DFT results

Formula	Space group	Theory	Remark	Result
gallium tantalum oxide GaTaO4	Imm2	HSE06	-	conventional cell volume 523.1 Å³; number of atoms in the cell 48
ZrNiGa intermetallic	P6_3/mmc	HSE06	-	conventional cell volume 95.34 Å³; number of atoms in the cell 6
mercury cadmium bromide Hg2CdBr6	C2/m	r²SCAN+rVV10	-	conventional cell volume (Z = 2) 558.7 Å³
Sn2SiGe4C	Pm	N12	-	conventional cell volume (8 atoms) 174.3 Å³
TiAl5 intermetallic	C2/m	EAM (force field)	-	conventional cell volume (12 atoms) 203.8 Å³
silver chromium oxide Ag2CrO2	P-3m1	r²SCAN	-	conventional cell volume 65.15 Å³; number of formula units Z 1
Fe3Co2Ni	Cmmm	EAM (force field)	doubtful: it relaxed to a cell whose proportions differ from the given one's by over 8%	conventional cell volume 137.1 Å³; number of atoms in the cell 12
Sn2GeSiO8	I-4	rigid-ion Morse (force field)	-	conventional cell volume 251.8 Å³; number of atoms in the cell 24; volume per atom 10.49 Å³
argyrodite Ag7PS6	-	r²SCAN	-	conventional cell volume 1136 Å³; number of atoms in the cell 56
Ge5Si3	P3m1	PET-OMAD-S (machine-learned potential)	-	conventional cell volume 172.6 Å³; number of formula units Z 1; volume per atom 21.57 Å³
half-Heusler LiAlSi	-	MACE-MPA-0+D3(BJ) (machine-learned potential)	-	conventional cell volume (Z = 4) 198.2 Å³
radium gallium oxide Ra3GaO5	I4/mcm	r²SCAN	-	conventional cell volume 668.9 Å³; number of formula units Z 4
TiTa3Nb6	P21/m	r²SCAN	-	conventional cell volume 358.6 Å³; number of atoms in the cell 20; volume per atom 17.93 Å³
B2 TiCo	-	r²SCAN	-	conventional cell volume (2 atoms) 26.65 Å³; volume per atom 13.33 Å³
copper vanadium oxide Cu5V2O10	P2_1/c	r²SCAN+U	-	conventional cell volume 795.6 Å³; number of atoms in the cell 68; volume per atom 11.70 Å³
Ir2Si3Te3	R-3	r²SCAN	-	conventional cell volume (hexagonal axes) 2082 Å³; number of atoms in the cell 96; volume per atom 21.69 Å³
zirconium chromium nitride ZrCrN	P4/nmm	PBEsol	-	conventional cell volume (Z = 2) 71.39 Å³
Ga4SiGe3Te4	Cm	rVV10	-	conventional cell volume (24 atoms) 689.7 Å³
Mn8Cr	I4/mmm	PBEsol	-	conventional cell volume 190.1 Å³; number of atoms in the cell 18; volume per atom 10.56 Å³
strontium cadmium arsenide Sr2CdAs2	Cmc2_1	r²SCAN	-	conventional cell volume 580.0 Å³; number of atoms in the cell 20; volume per atom 29.00 Å³
rock-salt LiCl	Fm-3m	r²SCAN	-	conventional cell volume (8 atoms) 133.6 Å³
Cs2Na2MgZnO4	C2	r²SCAN	-	conventional cell volume 332.0 Å³; number of atoms in the cell 20
GdY3Lu4O12	Pm	PBEsol	-	conventional cell volume (Z = 1) 266.7 Å³; volume per atom 13.34 Å³
La2C2N4ClF	Pm	PBEsol	-	conventional cell volume 148.9 Å³; number of formula units Z 1
monoclinic NiP2	-	r²SCAN+rVV10	-	conventional cell volume (12 atoms) 174.1 Å³
rhodium lead arsenide Rh2PbAs	Pmc2_1	HSE06	-	conventional cell volume 142.6 Å³; number of formula units Z 2
lead thorium fluoride PbThF6	I4_1/amd	r²SCAN+rVV10	-	conventional cell volume 537.3 Å³; number of atoms in the cell 32
AlB2-type TiB2	-	PW91	-	conventional cell volume 25.68 Å³; number of atoms in the cell 3
C5H6N2O2	Ibam	r²SCAN+rVV10	-	conventional cell volume (120 atoms) 1027 Å³; volume per atom 8.560 Å³
Ti6Si2B	P-62m	r²SCAN+rVV10	-	conventional cell volume 130.5 Å³; number of formula units Z 1
Ca3YLu2Ni6 intermetallic	Cmmm	r²SCAN	-	conventional cell volume 455.1 Å³; number of formula units Z 2; volume per atom 18.96 Å³
L12 PtCu3	-	EAM (force field)	-	conventional cell volume 47.19 Å³; number of atoms in the cell 4